Computed values

We ran GGA-PBEsol on tetragonal Ti2TaMoNi2 (P4mm) and found that its unit cell volume is 85.05 Å³, its number of atoms in the cell is 6 and its volume per atom is 14.18 Å³.
When orthorhombic tellurium(VI) fluoride is calculated with r2SCAN+rVV10, the unit cell volume is 384.7 Å³, the number of formula units Z is 4 and the volume per atom is 13.74 Å³.
We ran HSE on chalcopyrite silver selenogallate (I-42d) and found that its unit cell volume (Z = 4) is 401.2 Å³ and its volume per atom is 25.07 Å³.
When tetragonal CaLaYZn (I4/mmm) is calculated with GGA-PBEsol, the unit cell volume is 482.4 Å³ and the number of atoms in the cell is 16.
When Ag3NbS2TeSe (Cm) is calculated with GGA-PBEsol, the unit cell volume (Z = 2) is 440.8 Å³.
We ran HSE on monoclinic AgInSe2O8 (C2/m) and found that its unit cell volume is 374.3 Å³ and its number of atoms in the cell is 24.
We ran GGA-PBEsol on CuIn5 (P4/mmm) and found that its unit cell volume (Z = 1) is 135.9 Å³.
We ran SevenNet-0 (machine-learned potential) on cubic In6AsPO8 (P23) and found that its unit cell volume (Z = 1) is 288.2 Å³ and its volume per atom is 18.01 Å³.
When hexagonal TaWN2 (P-6m2) is calculated with PET-OMat-S (machine-learned potential), the unit cell volume is 42.77 Å³, the number of formula units Z is 1 and the volume per atom is 10.69 Å³.
When triclinic C15H13MnN2O4 (P-1) is calculated with r2SCAN+rVV10, the unit cell volume is 690.2 Å³ and the number of formula units Z is 2.
We ran r²SCAN on monoclinic ZrMoP4 (Cm) and found that its unit cell volume is 196.9 Å³ and its number of formula units Z is 2.
When tetragonal NaLaPb2O6 (I-42m) is calculated with SevenNet-l3i5+D3(BJ) (machine-learned potential), the unit cell volume is 292.6 Å³ and the number of formula units Z is 2.
We ran SevenNet-l3i5 (machine-learned potential) on RbSeO4F (P-1) and found that its unit cell volume is 262.5 Å³, its number of formula units Z is 2 and its volume per atom is 18.75 Å³.
We ran LDA on CoNi3Se4 (P-43m) and found that its unit cell volume is 135.3 Å³, its number of formula units Z is 1 and its volume per atom is 16.92 Å³.
When monoclinic ordered In0.2Ga0.4Al0.4Sb (Cm) is calculated with LDA, the unit cell volume (20 atoms) is 590.4 Å³.
We ran MACE-MPA-0 (machine-learned potential) on rhombohedral ordered In0.125Ga0.375Al0.5P (R3m) and found that its unit cell volume (hexagonal axes, 48 atoms) is 1031 Å³.
When hexagonal SrCaS2 (P6_3mc) is calculated with r2SCAN+rVV10, the unit cell volume is 401.1 Å³, the number of formula units Z is 4 and the volume per atom is 25.07 Å³.
We ran LDA+U on tetragonal YFe2Si2 (I4/mmm) and found that its unit cell volume is 142.0 Å³, its number of atoms in the cell is 10 and its volume per atom is 14.20 Å³.
When Sb2Se3 (P-1) is calculated with rVV10, the unit cell volume is 631.9 Å³ and the number of formula units Z is 4.
When monoclinic Ta2VFeCo2 (C2/m) is calculated with MACE-MPA-0 (machine-learned potential), the unit cell volume (Z = 2) is 160.6 Å³.
When monoclinic BaNi2Al (C2/m) is calculated with r²SCAN, the unit cell volume is 4034 Å³ and the number of formula units Z is 40.
When TlSe-type thallium indium selenide is calculated with r²SCAN, the unit cell volume is 461.7 Å³ and the number of formula units Z is 4.
When rhombohedral Co2NiIn2 (R3m) is calculated with optPBE-vdW (remark: doubtful: it relaxed to a cell whose proportions differ from the given one's by over 8%), the unit cell volume (hexagonal axes) is 239.6 Å³, the number of atoms in the cell is 15 and the volume per atom is 15.97 Å³.
We ran r²SCAN on Cs16OF15 (R-3m) and found that its unit cell volume (hexagonal axes) is 2328 Å³, its number of atoms in the cell is 96 and its volume per atom is 24.25 Å³.
When orthorhombic Be2AlAsSe2 (Imm2) is calculated with r2SCAN+rVV10, the unit cell volume is 227.8 Å³, the number of formula units Z is 2 and the volume per atom is 18.98 Å³.
When monoclinic ordered Mg0.5Cd1.5SnO4 (Pm) is calculated with r²SCAN, the unit cell volume is 171.0 Å³, the number of atoms in the cell is 14 and the volume per atom is 12.21 Å³.
We ran r²SCAN on orthorhombic Ba2Si2O5(OH)2·H2O (Fdd2) and found that its unit cell volume (128 atoms) is 1664 Å³ and its volume per atom is 13.00 Å³.
We ran r²SCAN on monoclinic ordered Zr0.5Ti0.5O2 (P2_1) and found that its unit cell volume (12 atoms) is 124.5 Å³ and its volume per atom is 10.37 Å³.
When thiogallate-type cadmium aluminum sulfide is calculated with PET-MAD-S 1.6 (machine-learned potential), the unit cell volume (14 atoms) is 318.3 Å³.
We ran PET-OMAD-S (machine-learned potential) on rhombohedral Pb2Ge3 (R3m) and found that its unit cell volume (hexagonal axes, Z = 6) is 894.8 Å³.
We ran GGA-PBE on orthorhombic HfZrS3O (Amm2) and found that its unit cell volume is 237.1 Å³, its number of formula units Z is 2 and its volume per atom is 19.76 Å³.
We ran PET-OMat-S (machine-learned potential) on orthorhombic Ti3VO8 (C222) and found that its unit cell volume is 280.4 Å³ and its number of atoms in the cell is 24.